Simulation summary

crystal & symmetry & method & remark & result \\
\hline
NbIr2Al & Fm-3m & HSE06 hybrid DFT & - & cell volume V (Z = 4) 242.1 Å³ \\
SrCuAsF7 & Pc & r2SCAN+rVV10 & - & conventional cell volume 535.2 Å³; number of formula units Z 4 \\
B-alpha CsSnI3 & - & DFT (PBE) & - & unit cell volume 253.5 Å³; number of atoms in the cell 5 \\
GeHfO4 & P-421m & MACE-MPA-0 (machine-learned potential) & - & unit cell volume (12 atoms) 133.5 Å³; volume per atom 11.12 Å³ \\
AuPd2 & Immm & DFT-LDA & - & volume of the unit cell 90.35 Å³; number of atoms in the cell 6 \\
CuSnSb2 & I-42d & r2SCAN meta-GGA & - & unit cell volume (16 atoms) 472.7 Å³ \\
GeV3O9 & Cc & r2SCAN+U & - & volume of the conventional unit cell 757.1 Å³; number of formula units Z 4 \\
Fe3Co3Ni & I4mm & SevenNet-l3i5 (machine-learned potential) & doubtful: it relaxed to a cell whose proportions differ from the given one's by over 8% & unit cell volume (Z = 2) 159.9 Å³; volume per atom 11.42 Å³ \\